MgHgSi2As4 (Ama2, #40) was studied in PET-OMAD-S (machine-learned potential), where its cell volume equals 763.5 Å³ and its number of atoms in the cell equals 32.
ThPtP (P-6m2) was studied in DFT-PBEsol, where its conventional cell volume equals 59.43 Å³ and its number of atoms in the cell equals 3.